DFT results

Ce1 Cl8 Na2 Sr1 in P2/m, #10
functional: r2SCAN+rVV10
energy above the convex hull: 61 meV/atom
energy of cohesion: 3.93 eV per atom
density ρ: 2.69 g/cc

Ba2TbWO6 in C2/m
functional: r2SCAN+U
remark: 4f levels left out
energy above the convex hull: 0.0 meV/atom
density ρ: 7.87 g/cc
total magnetization excluding 4f moments: 0.00 μB per formula unit